Nd₂CuGe₂O₈ (Cm, No. 8) / r2SCAN / ratio of bulk modulus to shear modulus: 2.48 / compressional wave velocity: 5.06 km s⁻¹ / transverse speed of sound: 2.59 km s⁻¹ / mean sound velocity vm: 2.90 km s⁻¹ / TD: 369 K / amorphous limit of the lattice thermal conductivity: 1.0 W/m-K
CaB8O11(OH)4 (P21) / r2SCAN / mh* (∥ b): 2.4 mₑ / mh* along c: 4.7 mₑ
IrV2O7 (P21/c) / r²SCAN+rVV10 / cell volume per atom: 10.2 Å3/atom
Y₄PtTeSe₂ (P2/m, No. 10) / r²SCAN+rVV10 / Bader volume averaged over Y sites: 16.0 Å^3 / Bader volume averaged over Pt sites: 36.0 Å^3 / Bader volume averaged over Te sites: 37.9 Å^3 / Bader volume averaged over Se sites: 33.0 Å^3
non-crystalline Sr₂₀Ti₂₀O₆₀ (at.%), As_Ti, mean over sites / HSE06 (remark: this method failed its lab check; a learned potential made the glass) / (+1/0) thermodynamic transition level above the valence band edge: 3.86 eV / (+1/0) thermodynamic transition level below the conduction band edge: 0.94 eV / (0/−1) thermodynamic transition level above the valence band edge: 2.19 eV / (0/−1) thermodynamic transition level below the conduction band edge: 2.61 eV / (+1/−1) thermodynamic transition level above the valence band edge: 3.03 eV / (+1/−1) thermodynamic transition level below the conduction band edge: 1.78 eV
La₇Ni₂S₂ (Imm2, No. 44) / r2SCAN / S 3p electron count per atom (filled states): 4.6 / band center ε_3p − EF of occupied S states: -4.43 eV
MgZr(BO3)2 (P312) / r2SCAN / modulus of rigidity (G): 73 GPa / Young's modulus E: 188 GPa
Y₂MnCo₂ (Immm, No. 71) / HSE06 (remark: doubtful) / minimum optical phonon frequency ω_min at the Γ point (imaginary modes negative): -202.3 1/cm
LaBiZnFeO6 (Pc) / r²SCAN+U shifted to the HSE06 gap / calculated excess of the optical onset over the energy gap: 0.20 eV / energy at which direct absorption first reaches 10 per micrometre: 1.27 eV / direct absorption coefficient at 589 nm: 15 per μm / ideal solar cell efficiency η (thickness L = 0.5 μm, direct absorption): 25.0 %
RhPt₃Ge₄ (Pm, No. 6) / r2SCAN / orbital-resolved DOS at EF for Rh 4d (eV⁻¹ per Rh atom): 0.42 / orbital-resolved DOS at EF for Pt 5d (eV⁻¹ per Pt atom): 0.23 / orbital-resolved DOS at EF for Ge 4s (eV⁻¹ per Ge atom): 0.066 / orbital-resolved DOS at EF for Ge 4p (eV⁻¹ per Ge atom): 0.16
Rb₃KRh₂O₆ (C2/m, No. 12) / r2SCAN / E_hull: 88 meV/atom / cohesion energy: 3.76 eV per atom / crystallographic density Dx: 3.77 g/cm³
YPdP (P2₁/m, No. 11) / r2SCAN / nearest-neighbour bond length d(Pd–P): 2.52 angstrom / nearest-neighbour bond length d(Y–P): 2.81 angstrom